First-principles data

Ca$_{8}$CuGa$_{2}$ (No. 12) by r2SCAN meta-GGA -> unscreened plasma frequency 1.80 eV, rms electron group velocity at E$_{F}$ 2.42 ×10⁵ m/s, resistivity–mean free path product (ρλ) 41.4 ×10⁻¹⁶ Ω m², minimum plasma energy ħω_p 1.47 eV, largest intraband plasma frequency 2.01 eV, ρ × λ (best axis) 35.5 ×10⁻¹⁶ Ω m²
Nb$_{2}$PTe$_{2}$ (No. 166) by r2SCAN+rVV10 -> unscreened plasma frequency 3.48 eV, rms electron group velocity at E$_{F}$ 5.07 ×10⁵ m/s, resistivity–mean free path product (ρλ) 21.9 ×10⁻¹⁶ Ω m², minimum plasma energy ħω_p 1.26 eV, largest intraband plasma frequency 4.17 eV, ρ × λ (best axis) 15.3 ×10⁻¹⁶ Ω m²